DFT results

K2Sn2O3 [P41212] was studied in r2SCAN+rVV10, where its unit cell volume (28 atoms) equals 575.7 Å³. W3Cr13 [Amm2] was studied in r2SCAN, where its unit cell volume (Z = 2) equals 428.8 Å³ and its volume per atom equals 13.40 Å³. monoclinic Cu$_{2}$ZnSiTe$_{2}$S$_{2}$ [C2] was studied in HSE06, where its unit cell volume equals 355.8 Å³, its number of atoms in the cell equals 16 and its volume per atom equals 22.24 Å³. Within r2SCAN+rVV10, monoclinic TlCuTiS$_{3}$ (thallium copper titanium sulfide) [P2$_{1}$/m] is found to have a unit cell volume of 242.9 Å³ and a number of atoms in the cell of 12. tetragonal K$_{2}$Cd(N$_{3}$)$_{4}$ [I$\bar{4}$] was studied in r2SCAN, where its unit cell volume (Z = 2) equals 517.5 Å³. Within HSE06, Ta2CB [P-3m1] is found to have a unit cell volume (8 atoms) of 98.20 Å³ and a volume per atom of 12.27 Å³. Within PET-OMAD-S (machine-learned potential), rhombohedral Ti$_{2}$GaN (titanium gallium nitride) [R3m] is found to have a unit cell volume (hexagonal axes) of 152.2 Å³ and a number of atoms in the cell of 12. trigonal W$_{2}$ReTe$_{4}$Se$_{2}$ [P3m1] was studied in rVV10, where its unit cell volume equals 231.3 Å³ and its number of atoms in the cell equals 9.